Within PBEsol, Ti3VC3 (space group Cmcm) is found to have a conventional cell volume of 304.4 Å³ and a number of atoms in the cell of 28.

ScTaB2 (space group Amm2) was studied in PBEsol, where its volume of the conventional unit cell equals 94.79 Å³, its number of atoms in the cell equals 8 and its volume per atom equals 11.85 Å³.